Calculated properties

r2SCAN+rVV10 with HSE06 band edges run on AgAuTeSe3 in P2_1/m, point defect Br_Se, Wyckoff position 4f (0.06, 0.01, 0.29), growth conditions most favorable for the defect (remark: further charges may be stable) finished: midgap formation energy = 1.43 eV
r2SCAN with HSE06 band edges run on SrLaMgTaO6 in Pc, point defect Li_Sr, at the defect's most favorable μ limit finished: midgap formation energy = 0.28 eV
r2SCAN+rVV10 with HSE06 band edges run on Ba2GeAs2 in P2_1/c, point defect Si_As, 4e position (0.24, 0.1, 0.67), grown under conditions most conducive to this defect finished: midgap formation energy = 1.39 eV
r2SCAN with HSE06 band edges run on ZnSiAsP in I2_12_12_1, point defect V_Si, at the defect's most favorable μ limit (remark: further charges may be stable) finished: midgap formation energy = 2.21 eV